First-principles data

| Crystal | Space group | Functional | Result |
|---|---|---|---|
| Ge3O4 | P42/mbc, No. 135 | r2SCAN | cell volume 364.8 Å³; number of atoms in the cell 28; volume per atom 13.03 Å³ |
| Ba2Sb2O5 | P21/c, No. 14 | LDA | unit cell volume 300.6 Å³; number of atoms in the cell 18 |
| AlB2-type TiB2 | P6/mmm, No. 191 | PBEsol | unit-cell volume 25.14 Å³; number of atoms in the cell 3 |
| La2Ge2S | R-3m, No. 166 | r2SCAN+SOC | cell volume V (hexagonal axes, Z = 3) 372.5 Å³ |